formula, symmetry, method, remark, result, expt.
KYCdTe3, Cmcm, r²SCAN+rVV10, -, theoretical lowest direct bandgap 1.87 eV; theoretical electronic band gap Eg with SOC included 1.57 eV, -
Sr3Mg2Cu2As4, P-3m1, HSE06, -, theoretical lowest direct bandgap 1.25 eV; theoretical electronic band gap Eg with SOC included 0.96 eV, -
C8H9I3O2Te, P-1, HSE06, -, theoretical lowest direct bandgap 2.37 eV; theoretical electronic band gap Eg with SOC included 2.10 eV; theoretical min. direct gap (incl. SOC) 2.27 eV, -
CrVO4-type VPO4, Cmcm, HSE06, -, theoretical lowest direct bandgap 3.20 eV, -
Na2BaPu2O7, I4/mmm, r2SCAN, -, theoretical lowest direct bandgap 1.02 eV, -
Cs3Cu2Cl5, Pnma, HSE06, -, theoretical lowest direct bandgap 4.24 eV; theoretical electronic band gap Eg with SOC included 4.22 eV, -
K2UAs2O9, Pmmn, HSE06, -, theoretical lowest direct bandgap 4.71 eV; theoretical electronic band gap Eg with SOC included 4.44 eV; theoretical min. direct gap (incl. SOC) 4.44 eV, -
Ca2InNbO6, P21/c, PBE0, -, theoretical lowest direct bandgap 6.13 eV, -
PrErCu2O2S2, P4mm, HSE06, 4f levels left out, theoretical lowest direct bandgap 2.61 eV, -
CsAg3Cl6, P1, HSE06, -, theoretical lowest direct bandgap 0.33 eV; theoretical electronic band gap Eg with SOC included 0.11 eV; theoretical min. direct gap (incl. SOC) 0.31 eV, -
CoMoF6, R-3, HSE06, -, theoretical lowest direct bandgap 2.07 eV, -
Na3MgRu2O6, P-1, HSE06, -, theoretical lowest direct bandgap 1.42 eV, -
Ruddlesden-Popper Ba2ZrO4, I4/mmm, GW (G0W0@r²SCAN), -, theoretical lowest direct bandgap 5.38 eV; renormalisation factor Z at the valence-band maximum 0.76; CBM quasiparticle weight Z 0.82; theoretical electronic band gap Eg with SOC included 5.20 eV; theoretical min. direct gap (incl. SOC) 5.36 eV, -
Ca2NiC4, Ibam, HSE06, -, theoretical lowest direct bandgap 0.67 eV; theoretical electronic band gap Eg with SOC included 0.64 eV; theoretical min. direct gap (incl. SOC) 0.67 eV, -
Na2ZnRhF7, Imma, r2SCAN, -, theoretical lowest direct bandgap 2.56 eV, -
stannite Cu2ZnSiS4, -, r²SCANh, -, theoretical lowest direct bandgap 2.41 eV; density ρ 4.04 g/cm³; signed distance to the hull of all other phases (positive above) 6 meV atom⁻¹, "Cu2ZnSiS4 (wurtz-stannite, Pmn21): smallest direct gap = 3.32 eV (300 K); Cu2ZnSiS4 (β, orthorhombic): density = 3.981 g/cm³ (180 K, X-ray density)"
C16H6N4O4, P2_1, HSE06, -, theoretical lowest direct bandgap 2.09 eV; theoretical electronic band gap Eg with SOC included 1.94 eV, -
Ce2AuP2O, P-1, HSE06, -, theoretical lowest direct bandgap 0.63 eV, -
Ca2IrO5, Pnma, HSE06, -, theoretical lowest direct bandgap 1.92 eV, -
VOF3, P2_1/c, GW (G0W0@r²SCAN), -, theoretical lowest direct bandgap 7.08 eV; renormalisation factor Z at the valence-band maximum 0.75; CBM quasiparticle weight Z 0.76, -
RbBa4Sb3O, I4/mcm, HSE06, -, theoretical lowest direct bandgap 1.66 eV; theoretical electronic band gap Eg with SOC included 1.52 eV; theoretical min. direct gap (incl. SOC) 1.62 eV, -
Y(OH)2I, P2_1/m, r²SCAN+rVV10, -, theoretical lowest direct bandgap 2.95 eV; theoretical electronic band gap Eg with SOC included 2.75 eV, -
CuOsF6, R-3, HSE06, -, theoretical lowest direct bandgap 0.46 eV, -
MgV4O9, P4/n, HSE06, -, theoretical lowest direct bandgap 3.90 eV, -